{"formula": "Ho3GaO6", "sg": "Cmc21", "case": "(110) surface", "xc": "the study of adsorption in HSE06+D4 (starting from r2SCAN's structures)", "remark": "at this coverage", "adsorption energy of H by HSE06+D4 [eV]": 1.09}
{"formula": "Mg2Pd8Sb", "sg": "C2/m", "case": "(112) surface", "xc": "the study of adsorption in HSE06+D4 (starting from r2SCAN's structures)", "adsorption energy of H by HSE06+D4 [eV]": -0.69, "adsorption energy of S by HSE06+D4 [eV]": -1.51, "adsorption energy of H less that of S by HSE06+D4 [eV]": 0.82}